First-principles data

r2SCAN with HSE06 band edges gives an Al vacancy in Ba3Al4O9 (barium aluminum oxide) (P-1) (Wyckoff site 2i, x = 0.41, y = 0.18, z = 0.81) (remark: further charges may be stable) an emission width at 300 K (electron capture at charge -2) of 0.59 eV.
r2SCAN with HSE06 band edges gives a Mo antisite on the Mg site in majindeite (Mg2Mo3O8) (2b position, fractional coordinates 1/3, 2/3, 0.39) (remark: further charges may be stable) an emission width at 300 K (electron capture at charge +2) of 0.36 eV.
r2SCAN with HSE06 band edges predicts that an O vacancy in MgSeO4 (Cmcm) (8f site at (0, 0.24, 0.04)) (remark: further charges may be stable) has an emission width at 300 K (electron capture at charge +1) of 0.72 eV.
DD-RSH-CAM predicts that an O vacancy in cubic Sc2O3 (Ia-3) has an emission width at 300 K (hole capture at charge +1) of 0.71 eV.
HSE gives P substituting for Se in GeAsSe (Pnna) an emission width at 300 K (hole capture at charge -1) of 0.25 eV.
r2SCAN+rVV10 with HSE06 band edges predicts that As on S's site in beta-GaS (P63/mmc) has an emission width at 300 K (electron capture at charge 0) of 0.32 eV.